First-principles data

[r²SCAN+rVV10 shifted to the HSE06 gap] IrLi2NaCl8 (P-1): calculated absorption threshold measured from the band-gap energy = 0.00 eV, absorption threshold for vertical transitions at α = 10 μm⁻¹ = 0.63 eV, α_direct at λ = 589 nm = 11 per μm, ideal solar cell efficiency η (thickness L = 0.5 μm, direct absorption) = 19.3 %
[r²SCAN shifted to the HSE06 gap + SOC] SbTeBr (P3m1): calculated absorption threshold measured from the band-gap energy = 0.17 eV, absorption threshold for vertical transitions at α = 10 μm⁻¹ = 1.81 eV, α_direct at λ = 589 nm = 16 per μm, ideal solar cell efficiency η (thickness L = 0.5 μm, direct absorption) = 26.8 %
[r²SCAN shifted to the HSE06 gap] ScSeS (P-1): calculated absorption threshold measured from the band-gap energy = 0.05 eV, absorption threshold for vertical transitions at α = 10 μm⁻¹ = 2.10 eV, ideal solar cell efficiency η (thickness L = 0.5 μm, direct absorption) = 22.3 %
[r²SCAN+rVV10 shifted to the HSE06 gap] YTeAt (Pmmn): calculated absorption threshold measured from the band-gap energy = 0.72 eV, absorption threshold for vertical transitions at α = 10 μm⁻¹ = 2.95 eV, α_direct at λ = 589 nm = 0.00 per μm, ideal solar cell efficiency η (thickness L = 0.5 μm, direct absorption) = 7.1 %
[r²SCAN+rVV10 shifted to the HSE06 gap] RbGeNbS5 (P-1): calculated absorption threshold measured from the band-gap energy = 0.00 eV, absorption threshold for vertical transitions at α = 10 μm⁻¹ = 1.77 eV, α_direct at λ = 589 nm = 9.7 per μm, ideal solar cell efficiency η (thickness L = 0.5 μm, direct absorption) = 31.3 %
[r²SCAN shifted to the HSE06 gap] Ir6Ba7O19 (C2/m): calculated absorption threshold measured from the band-gap energy = 0.02 eV, absorption threshold for vertical transitions at α = 10 μm⁻¹ = 1.12 eV, ideal solar cell efficiency η (thickness L = 0.5 μm, direct absorption) = 32.4 %
[r²SCAN+rVV10 shifted to the HSE06 gap] ZrUAcS6 (P-31c): calculated absorption threshold measured from the band-gap energy = 0.54 eV, absorption threshold for vertical transitions at α = 10 μm⁻¹ = 3.43 eV, α_direct at λ = 589 nm = 0.00 per μm, ideal solar cell efficiency η (thickness L = 0.5 μm, direct absorption) = 4.6 %
[r²SCAN shifted to the HSE06 gap] MnY3Na3S8 (R-3m): calculated absorption threshold measured from the band-gap energy = 0.33 eV, absorption threshold for vertical transitions at α = 10 μm⁻¹ = 1.90 eV, α_direct at λ = 589 nm = 11 per μm, ideal solar cell efficiency η (thickness L = 0.5 μm, direct absorption) = 24.0 %
[r²SCAN+U shifted to the HSE06 gap] Ni3Nd4O8 (I4/mmm) (remark: 4f levels left out): calculated absorption threshold measured from the band-gap energy = 0.34 eV
[r²SCAN+rVV10 shifted to the HSE06 gap] Rb2GeTeSe2 (C2/m): calculated absorption threshold measured from the band-gap energy = 0.48 eV, absorption threshold for vertical transitions at α = 10 μm⁻¹ = 3.12 eV, α_direct at λ = 589 nm = 0.00 per μm, ideal solar cell efficiency η (thickness L = 0.5 μm, direct absorption) = 11.7 %
[r²SCAN shifted to the HSE06 gap + SOC] PbNa (I4_1/acd): calculated absorption threshold measured from the band-gap energy = 0.17 eV, absorption threshold for vertical transitions at α = 10 μm⁻¹ = 0.74 eV, α_direct at λ = 589 nm = 72 per μm, ideal solar cell efficiency η (thickness L = 0.5 μm, direct absorption) = 5.4 %
[r²SCAN+rVV10 shifted to the HSE06 gap] Ac2PmCs3Te6 (C2/m) (remark: 4f levels left out): calculated absorption threshold measured from the band-gap energy = 0.45 eV, absorption threshold for vertical transitions at α = 10 μm⁻¹ = 2.89 eV, α_direct at λ = 589 nm = 0.00 per μm, ideal solar cell efficiency η (thickness L = 0.5 μm, direct absorption) = 6.5 %
[r²SCAN+U+rVV10 shifted to the HSE06 gap] VCs2Br5Cl (Fmm2): calculated absorption threshold measured from the band-gap energy = 0.25 eV, absorption threshold for vertical transitions at α = 10 μm⁻¹ = 2.15 eV, α_direct at λ = 589 nm = 5.5 per μm, ideal solar cell efficiency η (thickness L = 0.5 μm, direct absorption) = 21.6 %
[r²SCAN+rVV10 shifted to the HSE06 gap] CuSmSrSe3 (Cmcm) (remark: 4f levels left out): calculated absorption threshold measured from the band-gap energy = 0.64 eV, absorption threshold for vertical transitions at α = 10 μm⁻¹ = 3.41 eV, α_direct at λ = 589 nm = 0.12 per μm, ideal solar cell efficiency η (thickness L = 0.5 μm, direct absorption) = 11.5 %
[r²SCAN+rVV10 shifted to the HSE06 gap] SnIn2HgI4 (C2/m): calculated absorption threshold measured from the band-gap energy = 0.30 eV, absorption threshold for vertical transitions at α = 10 μm⁻¹ = 2.29 eV, α_direct at λ = 589 nm = 4.6 per μm, ideal solar cell efficiency η (thickness L = 0.5 μm, direct absorption) = 22.7 %
[r²SCAN shifted to the HSE06 gap] SnIn2O5 (Pnma): calculated absorption threshold measured from the band-gap energy = 0.52 eV, absorption threshold for vertical transitions at α = 10 μm⁻¹ = 3.91 eV, α_direct at λ = 589 nm = 0.00 per μm, ideal solar cell efficiency η (thickness L = 0.5 μm, direct absorption) = 3.5 %
[r²SCAN shifted to the HSE06 gap] AmNaPO4 (P3m1): calculated absorption threshold measured from the band-gap energy = 1.62 eV, absorption threshold for vertical transitions at α = 10 μm⁻¹ = 3.75 eV, α_direct at λ = 589 nm = 0.41 per μm, ideal solar cell efficiency η (thickness L = 0.5 μm, direct absorption) = 8.4 %
[r²SCAN shifted to the HSE06 gap] Ho2NdLi3Se6 (C2/m) (remark: 4f levels left out): calculated absorption threshold measured from the band-gap energy = 1.10 eV, absorption threshold for vertical transitions at α = 10 μm⁻¹ = 3.46 eV, α_direct at λ = 589 nm = 0.00 per μm, ideal solar cell efficiency η (thickness L = 0.5 μm, direct absorption) = 1.4 %
[r²SCAN shifted to the HSE06 gap] Cu3Li2KAs2 (R-3m): calculated absorption threshold measured from the band-gap energy = 0.07 eV, absorption threshold for vertical transitions at α = 10 μm⁻¹ = 1.69 eV, α_direct at λ = 589 nm = 70 per μm, ideal solar cell efficiency η (thickness L = 0.5 μm, direct absorption) = 25.4 %
[r²SCAN+rVV10 shifted to the HSE06 gap] CsRbTlSb (Imm2): calculated absorption threshold measured from the band-gap energy = 0.65 eV, absorption threshold for vertical transitions at α = 10 μm⁻¹ = 1.26 eV, α_direct at λ = 589 nm = 26 per μm, ideal solar cell efficiency η (thickness L = 0.5 μm, direct absorption) = 3.6 %
[r²SCAN shifted to the HSE06 gap] Hg2NaO2I (P6_222): calculated absorption threshold measured from the band-gap energy = 0.86 eV, absorption threshold for vertical transitions at α = 10 μm⁻¹ = 3.73 eV, α_direct at λ = 589 nm = 0.00 per μm, ideal solar cell efficiency η (thickness L = 0.5 μm, direct absorption) = 2.5 %
[r²SCAN+rVV10 shifted to the HSE06 gap] Ruddlesden–Popper SnCs2I4: calculated absorption threshold measured from the band-gap energy = 0.00 eV, absorption threshold for vertical transitions at α = 10 μm⁻¹ = 1.82 eV, α_direct at λ = 589 nm = 13 per μm, ideal solar cell efficiency η (thickness L = 0.5 μm, direct absorption) = 33.4 %
[r²SCAN shifted to the HSE06 gap] CaNF (C2/m): calculated absorption threshold measured from the band-gap energy = 0.21 eV, absorption threshold for vertical transitions at α = 10 μm⁻¹ = 2.75 eV, α_direct at λ = 589 nm = 0.00 per μm, ideal solar cell efficiency η (thickness L = 0.5 μm, direct absorption) = 16.2 %
[r²SCAN shifted to the HSE06 gap] CaRuO4 (Pbcn): calculated absorption threshold measured from the band-gap energy = 0.04 eV, absorption threshold for vertical transitions at α = 10 μm⁻¹ = 2.24 eV, α_direct at λ = 589 nm = 0.00 per μm, ideal solar cell efficiency η (thickness L = 0.5 μm, direct absorption) = 18.7 %
[r²SCAN+rVV10 shifted to the HSE06 gap] NpCdK2S4 (P2/m): calculated absorption threshold measured from the band-gap energy = 0.16 eV, absorption threshold for vertical transitions at α = 10 μm⁻¹ = 3.52 eV, α_direct at λ = 589 nm = 0.00 per μm, ideal solar cell efficiency η (thickness L = 0.5 μm, direct absorption) = 10.8 %
[r²SCAN+rVV10 shifted to the HSE06 gap] K3LiU3S8 (R-3m): calculated absorption threshold measured from the band-gap energy = 0.05 eV, absorption threshold for vertical transitions at α = 10 μm⁻¹ = 2.44 eV, α_direct at λ = 589 nm = 0.00 per μm, ideal solar cell efficiency η (thickness L = 0.5 μm, direct absorption) = 14.3 %
[r²SCAN shifted to the HSE06 gap + SOC] PtGeAs (Pbca): calculated absorption threshold measured from the band-gap energy = 0.44 eV, absorption threshold for vertical transitions at α = 10 μm⁻¹ = 1.05 eV, α_direct at λ = 589 nm = 47 per μm, ideal solar cell efficiency η (thickness L = 0.5 μm, direct absorption) = 6.7 %
[r²SCAN+rVV10 shifted to the HSE06 gap] SrLi2GeTe4 (I-42m): calculated absorption threshold measured from the band-gap energy = 1.26 eV, absorption threshold for vertical transitions at α = 10 μm⁻¹ = 2.67 eV, α_direct at λ = 589 nm = 1.3 per μm, ideal solar cell efficiency η (thickness L = 0.5 μm, direct absorption) = 8.3 %
[r²SCAN+U shifted to the HSE06 gap] V9Sb7O32 (P-1): calculated absorption threshold measured from the band-gap energy = 0.12 eV, absorption threshold for vertical transitions at α = 10 μm⁻¹ = 1.78 eV, ideal solar cell efficiency η (thickness L = 0.5 μm, direct absorption) = 27.3 %
[r²SCAN shifted to the HSE06 gap] SnCuLaS3 (Pnma): calculated absorption threshold measured from the band-gap energy = 0.04 eV, absorption threshold for vertical transitions at α = 10 μm⁻¹ = 2.43 eV, α_direct at λ = 589 nm = 3.5 per μm, ideal solar cell efficiency η (thickness L = 0.5 μm, direct absorption) = 30.0 %
[r²SCAN+rVV10 shifted to the HSE06 gap] C6H12MnN8O4 (P-1): calculated absorption threshold measured from the band-gap energy = 0.10 eV, absorption threshold for vertical transitions at α = 10 μm⁻¹ = 2.25 eV, α_direct at λ = 589 nm = 0.00 per μm, ideal solar cell efficiency η (thickness L = 0.5 μm, direct absorption) = 14.7 %
[r²SCAN shifted to the HSE06 gap] Li2AgCaF8 (C2/m): calculated absorption threshold measured from the band-gap energy = 0.08 eV, absorption threshold for vertical transitions at α = 10 μm⁻¹ = 2.34 eV, α_direct at λ = 589 nm = 0.00 per μm, ideal solar cell efficiency η (thickness L = 0.5 μm, direct absorption) = 16.5 %